When Zr₅Sn₃ (No. 193) is calculated with vdW-DF-cx, the unit cell volume is 354.7 Å³ and the number of formula units Z is 2.
When In4NAs2P (R3m) is calculated with GGA-PBEsol, the cell volume (hexagonal axes, 24 atoms) is 577.9 Å³.